Calculations on rhombohedral B6Ge in R-3m with r²SCAN yield a volume of the conventional unit cell (hexagonal axes, Z = 24) of 1593 Å³.
With SCAN, we obtain for cubic BaF2 in Fm-3m a conventional cell volume of 235.2 Å³ and a number of formula units Z of 4.